{"formula": "BiScO3", "sg": "C2/c", "case": "Sn on Bi's site", "xc": "r²SCAN with HSE06 band edges", "spectral width of the emission at T = 300 K (h⁺ capture, initial q = -1) [eV]": 0.60}
{"formula": "La2MgVO6", "sg": "P21/c", "xc": "r²SCAN+U", "La phonon band center [cm⁻¹]": 126, "Mg phonon band center [cm⁻¹]": 357, "V phonon band center [cm⁻¹]": 322, "O phonon band center [cm⁻¹]": 396}
{"formula": "ordered Li₂Sn₀.₅Ge₀.₅O₃", "sg": "C2", "xc": "r2SCAN", "electron effective mass m_e* along the b direction [mₑ]": 0.44, "effective mass of electrons at an angle of 6° to the crystallographic a axis [mₑ]": 0.46, "electron effective mass in a direction tilted 6 degrees from the perpendicular to the ab plane [mₑ]": 0.58}
{"formula": "Ba₂B₂O₅ (barium pyroborate)", "sg": "P2₁/c", "xc": "r2SCAN", "ρ [g/cm^3]": 4.38, "energy relative to competing phases [meV per atom]": 4, "crystal binding energy relative to isolated atoms [eV/atom]": 6.38}
{"formula": "BiInCoLa₄", "sg": "Cmcm", "xc": "r2SCAN", "unscreened intraband plasma energy [eV]": 2.42, "lowest unscreened intraband plasma energy over electric-field directions [eV]": 1.98, "lowest plasmon frequency [eV]": 10.64, "fraction of incident sunlight absorbed by an opaque specimen [%]": 50, "visible light transmission (VLT) through a 10 nm film [%]": 32, "hyperbolic window width [eV]": 0.00}
{"formula": "corundum (aluminum(III) oxide)", "case": "Ta(Al)", "xc": "r²SCAN with HSE06 band edges", "N_unpaired (q = +2)": 0.00, "N_unpaired (q = +1)": 1, "N_unpaired (q = 0)": 2, "N_unpaired (q = -1)": 3, "N_unpaired (q = -2)": 2}
{"formula": "a-As₈Te₆₀S₃₂", "xc": "r²SCAN+rVV10", "remark": "a learned potential made the glass; this method failed its lab check; its conductivities tend to be low", "Allen-Feldman thermal conductivity at 600 K [W m-1 K-1]": 0.145}
{"formula": "In3AsP2", "sg": "Cc", "case": "(010) surface", "xc": "r²SCAN+rVV10", "surface ionisation energy [eV]": 5.32}
{"formula": "C₁₁H₁₃ClN₂O₂", "sg": "P2₁", "xc": "r²SCAN+rVV10", "calculated energy gap [eV]": 3.46}
{"formula": "BiPd2O4", "sg": "P-1", "case": "electrons", "xc": "HSE06 with spin–orbit coupling", "Seebeck coefficient at 900 K and a carrier concentration of 1e+18 cm⁻³ [μV K⁻¹]": 130, "Seebeck coefficient at 900 K and a carrier concentration of 1e+19 cm⁻³ [μV K⁻¹]": 73, "Seebeck coefficient at 900 K and a carrier concentration of 1e+20 cm⁻³ [μV K⁻¹]": -242, "Seebeck coefficient at 900 K and a carrier concentration of 1e+21 cm⁻³ [μV K⁻¹]": -154}
{"formula": "Pb2OF2", "sg": "P42/nmc", "xc": "r²SCAN with spin–orbit coupling", "spin-splitting energy ΔE (VB) [meV]": 0.00, "k-linear spin-splitting coefficient of the valence band [eV Å]": 0.00, "conduction-band spin splitting [meV]": 0.00, "k-linear conduction-band spin-splitting coefficient [eV Å]": 0.00}
{"formula": "MoTiV₂Si₄", "sg": "Pmm2", "xc": "TPSS", "formation energy from the elements [eV/atom]": -0.39}
{"formula": "SrCaC2O6", "sg": "R-3", "xc": "BLYP", "remark": "doubtful: the cell and its end members may not have kept one structure", "formation energy referenced to the R3̄c phases of CaCO₃ and SrCO₃ [meV per atom]": -2.584}
{"formula": "P4/mbm Nb3Si2(111) on Pnma CuSbS2(100)", "xc": "r²SCAN+rVV10", "shortest film–substrate distance [angstrom]": 2.19, "interface dipole Δ [eV]": -0.80}
{"formula": "Ba2SiAs2", "sg": "P21/c", "xc": "r²SCAN+rVV10", "rate of change of the band gap with pressure [meV/GPa]": -14.4, "calculated derivative of the band gap with respect to ln V [eV]": 0.58, "calculated dE_g^dir/d ln V [eV]": 0.36, "bulk modulus [GPa]": 40.2}
{"formula": "amorphous 90.5In₂O₃–9.5HfO₂ (mol%)", "xc": "r²SCAN+rVV10", "remark": "a learned potential made the glass", "mass density [g/cm^3]": 6.995, "Young modulus [GPa]": 106.153, "mean coordination of the cations": 5.600, "bond length (mean) [angstrom]": 2.152, "energy of formation ΔE_f [eV/atom]": -1.880}